DFT results

When NaAu5 (P6/mmm) is calculated with DFT-r2SCAN, the density is 13.62 g/cm³, the energy above competing phases is -20 meV/atom, the cohesive energy is 3.24 eV/atom and the states at Fermi level is 0.22 per eV per atom. When LuZr₂N₂ (lutetium zirconium nitride) (R-3m) is calculated with DFT-r2SCAN, the density is 8.52 g/cm³, the energy above competing phases is 53 meV/atom, the cohesive energy is 6.66 eV/atom and the states at Fermi level is 0.52 per eV per atom. We ran DFT-r2SCAN on SrReO₃ (strontium rhenium oxide) (R-3c) and found that its density is 8.55 g/cm³ and its cohesive energy is 5.88 eV/atom. When MnNpF₆ (manganese neptunium fluoride) (Fm-3m) is calculated with r2SCAN+U, the magnetisation is 0.00 T. When Cs₂AgSbCl₆ double perovskite is calculated with DFT (LDA), the calculated band gap is 1.13 eV. When Na₄Ti₁₁O₂₄ (sodium titanium oxide) (C2/m) is calculated with DFT-r2SCAN, the energy of formation is -3.13 eV/atom. We ran DFT-PBE on the (010) surface of AcIr (Cmcm) and found that its surface energy is 0.60 J/m2. We ran DFT-PBEsol on HfVGe₂ (hafnium vanadium germanide) (P4/mmm) (remark: not the ground state) and found that its lowest optical phonon at the zone centre (negative if imaginary) is 63.10 cm⁻¹. We ran PET-OMat-S+D3(BJ) (machine-learned potential) on a 2D form of ZrS₂ (zirconium sulfide) (P-3m1) (5 layers) and found that its cleavage energy is 0.44 J/m2. We ran HSEsol on K₂HgSnS₄ (potassium mercury tin sulfide) (I-42m) and found that its volume is 25.0 Å³/atom. We ran DFT-r2SCAN on Ca2Po5Te (P4/mmm) and found that its volume is 36.2 Å³/atom. When the Ta-W-Mo compound TaWMo₂ (Fm-3m) is calculated with PET-OMAD-S (machine-learned potential), the shear modulus (Hill average) is 93.85 GPa, the Young's modulus (Hill average) is 250.5 GPa, the elastic constant C11 is 412.8 GPa, the elastic constant C12 is 172.6 GPa, the elastic constant C44 is 79.52 GPa and the Poisson's ratio (Hill average) is 0.335.